Computed values

DFT (r2SCAN) gives Mn3FeSb4 (P63/mmc) a formation energy of -0.11 eV per atom. DFT (r2SCAN) gives tetragonal Th5Mn2Fe4Si6 (I4mm, tetragonal) a density of 8.65 g/cm³, an energy above competing phases of -2 meV/atom, a cohesive energy of 5.41 eV/atom and a states at Fermi level of 0.34 per eV per atom. DFT-PBE gives tetragonal MgZnTe2 (P-4m2, tetragonal) ((001) biaxial strain, ε_∥ = -4.5%, ε_⊥ = 0) a calculated smallest direct gap of 1.810 eV. DFT (r2SCAN) gives rhombohedral U3PN4 (R-3m, rhombohedral) a density of 11.09 g/cm³, a cohesive energy of 6.47 eV/atom and a states at Fermi level of 0.50 per eV per atom. r2SCAN+rVV10 gives Li2CuBr2Cl (P-3m1) a magnetic moment of 0.00 μB per atom. MACE-MPA-0 (machine-learned potential) gives tetragonal LaNaTi2O6 (P4/mmm, tetragonal) a lowest optical phonon at the zone centre (negative if imaginary) of -40.25 cm⁻¹. DFT (LDA) gives the (11-20) surface of MgSnCS (R3m) (5.7 Å film) a surface energy of -0.08 J/m². DFT-PBE predicts that monoclinic Y2ScVO6 (P21/c, monoclinic) has a density of 5.16 g/cm³, an energy above competing phases of 50 meV/atom and a cohesive energy of 6.86 eV/atom.